| crystal | symmetry | system | method | theoretical band gap [eV] |
|---|---|---|---|---|
| BeCdSi2P4 | I-4 | on the lattice of BeZnSi2P4 | HSE06 | 1.90 |